[PBEsol] tetragonal Nb5Mn (P4/mmm), uniaxial [100] strain of +1%: density of states within about 0.2 eV of the Fermi energy = 0.942 states/eV per atom, E(ε) − E(0) = 0.856 meV atom⁻¹, uniaxial tensile stress (negative in compression) = 1.841 GPa
[AM05] cubic BaCa3Pd (Pm-3m) (remark: doubtful): density of states within about 0.2 eV of the Fermi energy = 0.736 states/eV per atom
[r2SCAN+rVV10] CoNi2Sn3 (P-3m1): density of states within about 0.2 eV of the Fermi energy = 0.429 states/eV per atom
[LDA] tetragonal Sc3CoIn2 (P4/mmm), biaxially strained by +2.4% in the (110) plane: density of states within about 0.2 eV of the Fermi energy = 0.803 states/eV per atom, largest local magnetic moment (spin contribution) = 0.086 μ_B, mean biaxial stress (tension positive) = 3.256 GPa
[PBEsol] CoAu2Sn4 (C2/m): density of states within about 0.2 eV of the Fermi energy = 0.460 states/eV per atom
[TASK] tetragonal Ga2SbBi (I-42d), same cell size and shape as In2SbBi: density of states within about 0.2 eV of the Fermi energy = 0.028 states/eV per atom
[LDA] HfCu4Zn (F-43m), -1% uniaxial strain along [110]: density of states within about 0.2 eV of the Fermi energy = 0.196 states/eV per atom
[r²SCAN] orthorhombic ReB (Pnma): density of states within about 0.2 eV of the Fermi energy = 0.480 states/eV per atom
[HSE06] orthorhombic TiNbCu3Al (Amm2), same cell size and shape as TiNbRu3Al: density of states within about 0.2 eV of the Fermi energy = 0.397 states/eV per atom
[HSE06] orthorhombic MnFeGe (Pmmn), (010)-oriented surface, slab thickness = 7.5 Å: density of states within about 0.2 eV of the Fermi energy = 0.329 states/eV per atom, spin polarization near the Fermi level = -11.68 %, largest local magnetic moment (spin contribution) = 4.259 μ_B
[WC] tetragonal RuCu4Al5 (P4/m): density of states within about 0.2 eV of the Fermi energy = 0.217 states/eV per atom
[LDA] trigonal TaNbSi3C5 (P3m1), at 3 GPa (remark: doubtful: the average over energy may be far from the value at the Fermi level itself, and can even change the other way): density of states within about 0.2 eV of the Fermi energy = 0.355 states/eV per atom